First-principles data

Crystal & Symmetry & Functional & Valence spin splitting [meV] & Valence spin splitting coefficient α [eV Å] & Conduction spin splitting [meV] & Conduction spin splitting coefficient α [eV Å] \\
\hline
C22H22Ag2N8O6S2 & P-1 & r2SCAN + spin-orbit coupling & 0.00 & 0.00 & 0.00 & 0.00 \\